Simulation summary

| Formula | Space group | System | Theory | Remark | Result |
|---|---|---|---|---|---|
| Ba2BiSbO6(10-14) on BaBiO3(10-1) | - | - | r²SCAN+rVV10 | - | work of separation 1.84 J/m²; shortest distance across 2.00 Å; interface dipole 0.0817 eV |
| alpha-Mg3Bi2 | - | - | optB86b-vdW | - | magnetic moment 0.0 μB/atom |
| monoclinic ScGe3Te6 | P21/m, no. 11 | - | HSE06 | - | calculated band gap with spin-orbit coupling 0.00 eV |
| cubic Sr(NO3)2 | Pa-3, no. 205 | point defect Y(Sr) | r²SCAN with HSE06 band edges | - | zero phonon line (hole capture at charge 0) 4.22 eV; relaxation energy (hole capture at charge 0) 2.24 eV; mean phonon energy (hole capture at charge 0) 80 meV; classical barrier to nonradiative capture (hole capture at charge 0) 0.44 eV; emission peak if radiative (hole capture at charge 0) 1.98 eV; emission width at 300 K (hole capture at charge 0) 1.04 eV |
| CsCoRhF6 | Imma | - | r²SCAN+U | - | magnetic moment 0.0 μB/atom |
| triclinic Tl2Mn(H2P2O7)2·2H2O | P-1, no. 2 | - | r²SCAN+U | - | rms displacement at 298 K (Tl, a) 0.187 Å; rms displacement at 298 K (Tl, b) 0.190 Å; rms displacement at 298 K (Tl, c) 0.175 Å; rms displacement at 298 K (Mn, a) 0.124 Å; rms displacement at 298 K (Mn, b) 0.129 Å; rms displacement at 298 K (Mn, c) 0.122 Å |
| (20-23)-oriented hexagonal U2Co3Si surface | P63/mmc, no. 194 | - | r²SCAN | - | surface energy 2.2 J/m2 |
| tetragonal NaLiCa2Lu2Si2O8F4 | I41/acd, no. 142 | - | r²SCAN+U ΔSCF, scaled to measurement | - | energy of Ce³⁺'s lowest 4f-5d absorption 3.17 eV; energy of Ce³⁺'s 5d-4f emission 2.86 eV |
| rhombohedral Cd2Hg2ZnS5 | R3m, no. 160 | (0001) plane strained biaxially by +0.75% | HSE06 | - | lowest optical phonon at the zone centre (negative if imaginary) 24.19 cm⁻¹ |
| orthorhombic MnFeSi4 | Cmce, no. 64 | - | r²SCAN | - | shear modulus 134 GPa; Young's modulus 320 GPa |
| 4H-SiC | - | nearest-neighbor Mg(Si)–V(Si) pair | r²SCAN | Mg_Si–v_Si(-4) may not be converged; Mg_Si–v_Si can rearrange into a lower defect; v_Si can rearrange into a lower defect | binding energy (positive if they attract) (Mg_Si(-2) + v_Si(-2) → Mg_Si–v_Si(-4)) -1.64 eV |
| monoclinic Li2FeF5 | C2/c, no. 15 | evaluated at temperature T = 300 K | r²SCAN+U | - | lattice thermal conductivity 2.2 W/(m K); isotopically pure lattice thermal conductivity 2.2 W/(m K); lattice thermal conductivity in 100 nm grains 1.9 W/(m K); lattice thermal diffusivity 0.66 mm²/s; isochoric heat capacity 3.26 MJ/(m³ K); heat capacity weighted anharmonic linewidth percent of frequency 7.0 |
| hexagonal TiOsP | P-62m, no. 189 | - | r²SCAN | - | density 10.77 g/cm³; energy above competing phases 19 meV/atom; cohesive energy 6.28 eV/atom; states at Fermi level 0.80 per eV per atom |
| monoclinic C15H10KNO5 | P21, no. 4 | - | r²SCAN+rVV10 shifted to the HSE06 gap | - | refractive index at 589 nm (along b) 1.58; refractive index at 589 nm (at 50° from c) 2.08; refractive index at 589 nm (at 40° from a) 2.13 |
| TiTaC2 | R-3m | - | PBEsol + spin-orbit coupling | - | plasma energy (a) 6.2 eV; plasma energy (c) 6.3 eV |
| rhombohedral Mg3Pd4Bi | R-3m, no. 166 | - | r²SCAN | - | colour CIELAB (L*) 78; colour CIELAB (a*) 5; colour CIELAB (b*) 6; colour CIELAB (C*) 8 |